Simulation summary

r²SCAN + spin-orbit coupling predicts that CH₆N₆O₅ (P1̄) has a valence-band spin splitting Δv of 0.00 meV, a coefficient α of the SOC-induced valence-band spin splitting of 0.00 eV Å, a spin-orbit-induced spin splitting in the conduction band of 0.00 meV and a conduction-band spin-splitting constant α of 0.00 eV Å.
r²SCAN + spin-orbit coupling gives C₄H₁₂AlLi (P2₁/c) a valence-band spin splitting Δv of 0.00 meV, a coefficient α of the SOC-induced valence-band spin splitting of 0.00 eV Å, a spin-orbit-induced spin splitting in the conduction band of 0.00 meV and a conduction-band spin-splitting constant α of 0.00 eV Å.
r²SCAN + spin-orbit coupling gives Na2BiAsTe4 (P2/m) a valence-band spin splitting Δv of 0.00 meV, a coefficient α of the SOC-induced valence-band spin splitting of 0.00 eV Å, a spin-orbit-induced spin splitting in the conduction band of 0.00 meV and a conduction-band spin-splitting constant α of 0.00 eV Å.
r²SCAN + spin-orbit coupling gives Ag₅LiCl₆ (C2/m) a valence-band spin splitting Δv of 0.00 meV, a coefficient α of the SOC-induced valence-band spin splitting of 0.00 eV Å, a spin-orbit-induced spin splitting in the conduction band of 0.00 meV and a conduction-band spin-splitting constant α of 0.00 eV Å.
r²SCAN + spin-orbit coupling gives Ca₂NI (P6₃/mmc) a valence-band spin splitting Δv of 0.00 meV, a coefficient α of the SOC-induced valence-band spin splitting of 0.00 eV Å, a spin-orbit-induced spin splitting in the conduction band of 0.00 meV and a conduction-band spin-splitting constant α of 0.00 eV Å.
r²SCAN + spin-orbit coupling predicts that CuLi₂AsO₄ (Pmn2₁) has a valence-band spin splitting Δv of 0.00 meV and a spin-orbit-induced spin splitting in the conduction band of 0.00 meV.
r²SCAN + spin-orbit coupling gives Ga₃NaO₂F₆ (P3̄m1) a valence-band spin splitting Δv of 0.00 meV, a coefficient α of the SOC-induced valence-band spin splitting of 0.00 eV Å, a spin-orbit-induced spin splitting in the conduction band of 0.00 meV and a conduction-band spin-splitting constant α of 0.00 eV Å.
r²SCAN + spin-orbit coupling gives Li₅NAt₂ (Immm) a valence-band spin splitting Δv of 0.00 meV, a coefficient α of the SOC-induced valence-band spin splitting of 0.00 eV Å, a spin-orbit-induced spin splitting in the conduction band of 0.00 meV and a conduction-band spin-splitting constant α of 0.00 eV Å.
r²SCAN + spin-orbit coupling gives ZrY₂S₅ (Pnma) a valence-band spin splitting Δv of 0.00 meV, a coefficient α of the SOC-induced valence-band spin splitting of 0.00 eV Å, a spin-orbit-induced spin splitting in the conduction band of 0.00 meV and a conduction-band spin-splitting constant α of 0.00 eV Å.
r²SCAN + spin-orbit coupling gives GaCsS₃ (P2₁/c) a valence-band spin splitting Δv of 0.00 meV, a coefficient α of the SOC-induced valence-band spin splitting of 0.00 eV Å, a spin-orbit-induced spin splitting in the conduction band of 0.00 meV and a conduction-band spin-splitting constant α of 0.00 eV Å.
r²SCAN + spin-orbit coupling gives Ag3Zn2F7 (I4/mmm) a valence-band spin splitting Δv of 0.00 meV, a coefficient α of the SOC-induced valence-band spin splitting of 0.00 eV Å, a spin-orbit-induced spin splitting in the conduction band of 0.00 meV and a conduction-band spin-splitting constant α of 0.00 eV Å.
r²SCAN + spin-orbit coupling gives NbMgCaO₄F (C2/c) a valence-band spin splitting Δv of 0.00 meV, a coefficient α of the SOC-induced valence-band spin splitting of 0.00 eV Å, a spin-orbit-induced spin splitting in the conduction band of 0.00 meV and a conduction-band spin-splitting constant α of 0.00 eV Å.
r²SCAN + spin-orbit coupling predicts that C₈H₆Br₂CdN₄ (Cmcm) has a valence-band spin splitting Δv of 0.00 meV, a coefficient α of the SOC-induced valence-band spin splitting of 0.00 eV Å, a spin-orbit-induced spin splitting in the conduction band of 0.00 meV and a conduction-band spin-splitting constant α of 0.00 eV Å.
r²SCAN + spin-orbit coupling gives CdTe (Pmmn) a valence-band spin splitting Δv of 0.00 meV, a coefficient α of the SOC-induced valence-band spin splitting of 0.00 eV Å, a spin-orbit-induced spin splitting in the conduction band of 0.00 meV and a conduction-band spin-splitting constant α of 0.00 eV Å.
r²SCAN + spin-orbit coupling predicts that InAgSiSe₄ (I4̄) has a valence-band spin splitting Δv of 22 meV, a coefficient α of the SOC-induced valence-band spin splitting of 0.34 eV Å and a spin-orbit-induced spin splitting in the conduction band of 0.00 meV.
r²SCAN + spin-orbit coupling predicts that NpScLi₂O₆ (R3) has a valence-band spin splitting Δv of 47 meV and a spin-orbit-induced spin splitting in the conduction band of 23 meV.